* YSi2 (10-11) (P6/mmm)/Dy (0001) (P6_3/mmc) interface: r2SCAN+rVV10 work of separation 2.33 J m⁻², minimum atom–atom distance between film and substrate 2.84 angstrom, junction contact potential 0.75 eV
* NbIr3 (100) (Pm-3m)/Ca2Si (001) (Pnma) interface: r2SCAN+rVV10 (remark: this method failed a lab check: work of separation) work of separation 3.66 J m⁻²